When BiNi2Y5 (I4/mcm) is calculated with DFT-PBEsol, the volume of the unit cell (Z = 4) is 770.3 Å³.

We ran hybrid DFT (HSE06) on Li2SiSe3 (Cmc21) and found that its volume of the unit cell (Z = 4) is 550.9 Å³ and its volume per atom is 22.95 Å³.